DFT results

compound	symmetry	functional	result	observed
Cr3N	#182	PBEsol+DMFT	electronic heat capacity coefficient γ 12.504 mJ/(mol K²)	-
Pd8Si	#63	PET-MAD, harmonic, at constant volume, on a structure that the potential relaxed and DFT didn't	harmonic heat capacity at 298 K by a learned potential 212.4 J/(mol K)	-
rock-salt TiC	Fm-3m	PBEsol+DMFT	electronic heat capacity coefficient γ 0.666 mJ/(mol K²)	Sommerfeld coefficient = 0.51 mJ/(mol K²) (B1 (NaCl type))
Ni2TaHfGe4	#99	PBEsol+DMFT	electronic heat capacity coefficient γ 21.264 mJ/(mol K²)	-
IrNi3Co6	#11	r²SCAN	energy above hull 10 meV/atom; cohesive energy 4.96 eV/atom; states at Fermi level 0.62 per eV per atom; unenhanced Sommerfeld coefficient 14.6 mJ/(mol K²); density 10.82 g/cm³; formation energy with spin-orbit coupling -0.012 eV/atom	-
TiBC	#194	PBEsol+DMFT	electronic heat capacity coefficient γ 4.488 mJ/(mol K²)	-
MgSrN	#63	r2SCAN+rVV10	energy above hull 22 meV/atom; cohesive energy 3.61 eV/atom; states at Fermi level 0.29 per eV per atom; unenhanced Sommerfeld coefficient 2.07 mJ/(mol K²); density 3.12 g/cm³	-
Ba2Au4GeSi3	P-4m2	r²SCAN	energy above hull 60 meV/atom; cohesive energy 4.05 eV/atom; states at Fermi level 0.42 per eV per atom; unenhanced Sommerfeld coefficient 10.0 mJ/(mol K²); density 9.35 g/cm³; formation energy with spin-orbit coupling -0.506 eV/atom	-